DFT results

## MnFe2Ni3 in P2/m
PBEsol results
conventional cell volume (Z = 1): 64.55 Å³